HSE gives BaSrCdTeO6 (Cm) a computed band gap of 3.28 eV.
HSE gives NaLi2RuF6 (#146) a computed band gap of 2.81 eV.